Calculated properties

Within r²SCAN+rVV10, triclinic potassium silver chloride KAg$_{5}$Cl$_{8}$ [P-1, #2] is found to have a V$_{zz}$(K) of -1.48 ×10²¹ V/m², a K quadrupolar asymmetry parameter η$_{Q}$ of 0.37, an absolute value of the nuclear quadrupole coupling constant of potassium of 2.16 MHz and a frequency of the uppermost K NQR line of 1.11 MHz.
hexagonal scandium titanium boride Sc$_{2}$TiB$_{6}$ [P6/mmm, #191] was studied in r2SCAN, where its V$_{zz}$(Sc) equals 1.00 ×10²¹ V/m², its Sc quadrupolar asymmetry parameter η$_{Q}$ equals 0.00, its absolute value of the nuclear quadrupole coupling constant of scandium equals 5.32 MHz, its frequency of the uppermost Sc NQR line equals 1.14 MHz, its V$_{zz}$(Ti) equals 2.76 ×10²¹ V/m² and its Ti quadrupolar asymmetry parameter η$_{Q}$ equals 0.00.
rhombohedral zirconium(I) bromide [R-3m, #166] was studied in r²SCAN+rVV10, where its V$_{zz}$(Zr) equals -1.14 ×10²¹ V/m², its Zr quadrupolar asymmetry parameter η$_{Q}$ equals 0.00, its absolute value of the nuclear quadrupole coupling constant of zirconium equals 4.84 MHz, its frequency of the uppermost Zr NQR line equals 1.45 MHz, its V$_{zz}$(Br) equals 4.54 ×10²¹ V/m² and its Br quadrupolar asymmetry parameter η$_{Q}$ equals 0.00.
Within r²SCAN+rVV10, monoclinic plutonium hafnium chloride PuHfCl$_{6}$ [C2/m, #12] is found to have a V$_{zz}$(Hf) of 7.77 ×10²¹ V/m², a Hf quadrupolar asymmetry parameter η$_{Q}$ of 0.02, an absolute value of the nuclear quadrupole coupling constant of hafnium of 633 MHz and a frequency of the uppermost Hf NQR line of 136 MHz.
Within r2SCAN, monoclinic lithium metaborate is found to have a V$_{zz}$(Li) of -0.086 ×10²¹ V/m², a Li quadrupolar asymmetry parameter η$_{Q}$ of 0.97, an absolute value of the nuclear quadrupole coupling constant of lithium of 0.083 MHz, a frequency of the uppermost Li NQR line of 0.047 MHz, a V$_{zz}$(B) of 2.57 ×10²¹ V/m² and a B quadrupolar asymmetry parameter η$_{Q}$ of 0.55.
monoclinic hafnium nickel silicide Hf$_{2}$NiSi [P2$_{1}$/m, #11] was studied in r2SCAN, where its V$_{zz}$(Ni) equals -1.16 ×10²¹ V/m², its Ni quadrupolar asymmetry parameter η$_{Q}$ equals 0.72, its absolute value of the nuclear quadrupole coupling constant of nickel equals 4.56 MHz, its frequency of the uppermost Ni NQR line equals 2.47 MHz, its V$_{zz}$(Si) equals -0.65 ×10²¹ V/m² and its Si quadrupolar asymmetry parameter η$_{Q}$ equals 0.11.
Within r2SCAN, tetragonal Mg$_{2}$Zn$_{2}$Al intermetallic [P4/mbm, #127] is found to have a V$_{zz}$(Mg) of 0.65 ×10²¹ V/m², a Mg quadrupolar asymmetry parameter η$_{Q}$ of 0.15, an absolute value of the nuclear quadrupole coupling constant of magnesium of 3.11 MHz, a frequency of the uppermost Mg NQR line of 0.930 MHz, a V$_{zz}$(Zn) of -1.56 ×10²¹ V/m² and a Zn quadrupolar asymmetry parameter η$_{Q}$ of 0.86.
triclinic CoMn$_{2}$O$_{24}$P$_{6}$V$_{3}$ [P1, #1] was studied in r²SCAN+U, where its V$_{zz}$(Co) equals 10.0 ×10²¹ V/m², its Co quadrupolar asymmetry parameter η$_{Q}$ equals 0.26, its absolute value of the nuclear quadrupole coupling constant of cobalt equals 102 MHz and its frequency of the uppermost Co NQR line equals 21.7 MHz.
Within r2SCAN, orthorhombic lanthanum iridium palladium boride La$_{2}$Ir$_{3}$Pd$_{2}$B$_{4}$ [Fmmm, #69] is found to have a V$_{zz}$(La) of 20.6 ×10²¹ V/m², a La quadrupolar asymmetry parameter η$_{Q}$ of 0.65, an absolute value of the nuclear quadrupole coupling constant of lanthanum of 102 MHz, a frequency of the uppermost La NQR line of 21.0 MHz, a V$_{zz}$(Pd) of -5.26 ×10²¹ V/m² and a Pd quadrupolar asymmetry parameter η$_{Q}$ of 0.92.
Within r2SCAN, tetragonal La$_{2}$IrCu intermetallic [P4/mmm, #123] is found to have a V$_{zz}$(La) of 0.36 ×10²¹ V/m², a La quadrupolar asymmetry parameter η$_{Q}$ of 0.00, an absolute value of the nuclear quadrupole coupling constant of lanthanum of 1.80 MHz, a frequency of the uppermost La NQR line of 0.386 MHz, a V$_{zz}$(Cu) of 0.51 ×10²¹ V/m² and a Cu quadrupolar asymmetry parameter η$_{Q}$ of 0.00.
cubic calcium zirconium oxide Ca$_{6}$ZrO$_{8}$ [Fm-3m, #225] was studied in r2SCAN, where its V$_{zz}$(Ca) equals 2.11 ×10²¹ V/m², its Ca quadrupolar asymmetry parameter η$_{Q}$ equals 0.61, its absolute value of the nuclear quadrupole coupling constant of calcium equals 2.08 MHz, its frequency of the uppermost Ca NQR line equals 0.428 MHz and its V$_{zz}$(Zr) equals 0.00 ×10²¹ V/m².
tetragonal cesium indium oxide Cs$_{9}$InO$_{4}$ [I4/mcm, #140] was studied in r²SCAN+rVV10, where its V$_{zz}$(In) equals -2.99 ×10²¹ V/m², its In quadrupolar asymmetry parameter η$_{Q}$ equals 0.00, its absolute value of the nuclear quadrupole coupling constant of indium equals 55.7 MHz, its frequency of the uppermost In NQR line equals 9.29 MHz, its V$_{zz}$(O) equals 5.89 ×10²¹ V/m² and its O quadrupolar asymmetry parameter η$_{Q}$ equals 0.08.
cubic lanthanum palladium oxide La$_{2}$Pd$_{2}$O$_{7}$ [Fd-3m, #227] was studied in r2SCAN, where its V$_{zz}$(La) equals -16.5 ×10²¹ V/m², its La quadrupolar asymmetry parameter η$_{Q}$ equals 0.00, its absolute value of the nuclear quadrupole coupling constant of lanthanum equals 82.4 MHz and its frequency of the uppermost La NQR line equals 17.6 MHz.
rhombohedral potassium sodium neptunium oxide K$_{4}$NaNp$_{3}$O$_{8}$ [R-3m, #166] was studied in r²SCAN+U, where its V$_{zz}$(Na) equals 0.87 ×10²¹ V/m², its Na quadrupolar asymmetry parameter η$_{Q}$ equals 0.00, its absolute value of the nuclear quadrupole coupling constant of sodium equals 2.20 MHz and its frequency of the uppermost Na NQR line equals 1.10 MHz.
Within r2SCAN, NiSbS [P21/c] is found to have a V$_{zz}$(Ni) of 2.32 ×10²¹ V/m², a Ni quadrupolar asymmetry parameter η$_{Q}$ of 0.53, an absolute value of the nuclear quadrupole coupling constant of nickel of 9.08 MHz, a frequency of the uppermost Ni NQR line of 4.75 MHz, a V$_{zz}$(Sb) of 28.8 ×10²¹ V/m² and a Sb quadrupolar asymmetry parameter η$_{Q}$ of 0.36.
AlMo4Te4Se4 [F-43m] was studied in r2SCAN, where its V$_{zz}$(Al) equals 0.23 ×10²¹ V/m², its Al quadrupolar asymmetry parameter η$_{Q}$ equals 0.31, its absolute value of the nuclear quadrupole coupling constant of aluminum equals 0.812 MHz, its frequency of the uppermost Al NQR line equals 0.239 MHz, its V$_{zz}$(Mo) equals -2.64 ×10²¹ V/m² and its Mo quadrupolar asymmetry parameter η$_{Q}$ equals 0.61.